Calculated properties

r²SCAN+rVV10 with HSE06 band edges predicts that the P4/mbm YB4 (100)/I-42d CaGeN2 (110) contact (remark: this method failed a lab check: a barrier's change between two metals on one substrate) has an electron injection barrier of 2.50 eV and a hole injection barrier of 1.51 eV.
r²SCAN with HSE06 band edges gives a Sc3RuC4/6H-SiC (0001) Schottky contact (remark: this method failed its lab check) an electron injection barrier of 1.10 eV and a hole injection barrier of 1.81 eV.
r²SCAN+rVV10 with HSE06 band edges predicts that Ir(111) on BaWO4(001) (scheelite structure) has an electron injection barrier of 2.42 eV.
r²SCAN+rVV10 with HSE06 band edges gives the Pt (111)/corundum-type In2O3 (11−20) interface an electron injection barrier of 0.16 eV.